{"formula": "orthorhombic CsYCdSe3", "sg": "Cmcm", "xc": "r²SCAN+rVV10", "unit-cell volume [Å³]": 746.4, "number of atoms in the cell": 24}